Formula & Space group & Case & Theory & Remark & Result \\
\hline
C15H12CdN4O4 & P-1 & - & r2SCAN+rVV10 & - & ratio of bulk modulus to shear modulus 2.18; longitudinal wave speed c$_L$ 4.13 km/s; transverse sound velocity 2.21 km/s; Debye sound velocity v$_D$ 2.46 km/s; T$_{Debye}$ 342 K; minimal lattice thermal conductivity (k$_{min}$) 1.0 W/m·K \\
SrLa$_2$Se$_2$F$_4$ & I4/mmm & - & SevenNet-0+D3(BJ) (machine-learned potential) & - & K$_0$ 64 GPa \\
Cu2InGaO4 & P-3m1 & In on Cu's site & HSE06 hybrid DFT & further charges may be stable & (2+/+) thermodynamic transition level above the valence band edge 0.46 eV; (2+/+) thermodynamic transition level below the conduction band edge 1.40 eV; (+/0) thermodynamic transition level above the valence band edge 1.17 eV; (+/0) thermodynamic transition level below the conduction band edge 0.70 eV \\
CsCl-type CoSi & Pm$\bar{3}$m & - & r2SCAN meta-GGA & - & cell parameter a 2.764 angstrom \\
MgIn$_3$Ga$_4$ & C2/m & - & r2SCAN meta-GGA & - & cell volume per atom 22 Å³/atom \\
Ca$_5$Ag$_4$Au & P4/mmm & - & r2SCAN meta-GGA & - & bare Drude plasma energy 6.18 eV; lowest plasmon energy ħω_pl 10.26 eV; negative of the ratio of the real to the imaginary part of the permittivity at 633 nm 1.1; fraction of incident sunlight absorbed by an opaque specimen 29 %; daylight transmittance of a 10 nm film 52 %; hyperbolic spectral bandwidth Δ(ħω) 0.00 eV \\
Ti$_2$Si & Pnma & - & r2SCAN meta-GGA & - & nearest-neighbour bond length d(Ti–Si) 2.54 angstrom \\
LiRh$_2$Si$_2$ & P4/mbm & - & r2SCAN meta-GGA & - & relative increase in electrical resistivity with temperature at 300 K 0.36 % per K; electrical resistivity at 77 K 4.6 μΩ cm; resistivity of a 8 nm nanowire along the most favorable of the three axes at 300 K 49 μΩ cm; electronic mean free path λ at T = 300 K weighted by contribution to the current 8.4 nm; Drude momentum relaxation time at 300 K 10 fs; carrier thermal conductivity at 300 K according to the Wiedemann–Franz law 29 W/m·K \\
AlTaO$_4$ & I4$_1$md & - & r2SCAN meta-GGA & - & slope of E$_g$ versus pressure 1.4 meV/GPa; calculated dE_g/d ln V -0.34 eV; calculated change in the smallest direct energy gap per unit volumetric strain -0.34 eV; hydrostatic bulk modulus 236 GPa \\
ZrNb2C2 & R-3m & (01-15) surface & the study of adsorption in HSE06+D4 (starting from r2SCAN's structures) & - & O adsorption energy (HSE06+D4) -2.928 eV \\
LaOs2 & P63/mmc & - & r2SCAN meta-GGA & - & CIELAB lightness 83; a* (CIELAB colour) 1; CIE 1976 b* coordinate 4; C*$_{ab}$ 4 \\
BaCa$_2$La & R3m & - & r2SCAN meta-GGA & - & cell volume per atom 46 Å³/atom \\
Ta$_3$NbW & I4mm & - & r2SCAN meta-GGA & - & calculated bandgap energy 0.0 eV \\
FeAl & Pm-3m & - & r2SCAN+SOC & - & net magnetization 0.4 Bohr magnetons per atom \\
Mn$_3$Co$_4$As & I4/mmm & - & r2SCAN meta-GGA & - & ε″ (interband, 3 eV) 27; ε″ (interband, 5 eV) 8.0 \\
RbFeO$_6$I & P312 & at p = 20 GPa & HSE06 hybrid DFT & doubtful: two programs disagree under PBEsol & cell parameter a 4.883 angstrom; c-axis lattice parameter 5.360 angstrom \\
Ga$_2$SnTe & I$\bar{4}$2d & absolute temperature 600 K & r2SCAN+rVV10 & - & median mean free path of heat-carrying phonons 83 nm; median group speed of heat-conducting phonon modes 2.1 km/s; median τ$_{ph}$ (heat carriers) 43 ps \\
La$_3$GeS$_2$ & C2/m & C2/m site ordering & DFT (PBEsol) & - & cell volume per atom 26 Å³/atom \\
PtZnIn & F$\bar{4}$3m & - & PET-OMAD-S (machine-learned potential) & - & cell volume per atom 19 Å³/atom \\
amorphous (La$_2$O$_3$)$_{0.477}$(SiO$_2$)$_{0.344}$(Al$_2$O$_3$)$_{0.086}$(ZrO$_2$)$_{0.094}$ & - & - & r2SCAN+rVV10 & a learned potential made the glass & density 5.32 g/cc \\
Ag$_{10}$Si$_4$O$_{13}$ & P$\bar{1}$ & Si vacancy (V$_{Si}$), Wyckoff 2i, x = 0.22, y = 0.58, z = 0.75, at equilibrium with the decomposition phases & r2SCAN with HSE06 band edges & - & defect formation energy at the valence band maximum (q = -2) 4.99 eV; defect formation energy at the valence band maximum (q = -4) 8.99 eV \\
TiSi2-type RuAl$_2$ & - & +1% biaxial strain in (100), no Poisson relaxation & rev-vdW-DF2 & without LO-TO splitting & top zone-centre optical mode 444 cm-1 \\
Rb$_2$HfBrCl$_5$ & I4mm & - & r2SCAN+rVV10 & - & calculated bandgap energy 4.1 eV \\
vigezzite (CaNb$_2$O$_6$) & - & (201) face & r2SCAN meta-GGA & - & surface energy γ 0.8 J/m2 \\